Mg5Ag2Ga12 in C2/m / DFT-r2SCAN / energy above hull (E_hull): 87 meV/atom / cohesive energy (E_coh): 2.59 eV per atom / N(EF): 0.30 per eV per atom / Sommerfeld parameter γ from the bare DOS at EF: 13.5 mJ/(mol K²) / ρ_calc: 5.56 g/cm³